| crystal | symmetry | theory | magnetisation [T] | spin polarisation at Fermi level [%] |
|---|---|---|---|---|
| AlRuIrO6 | P-31c | DFT (r2SCAN) | 0.26 | 59 |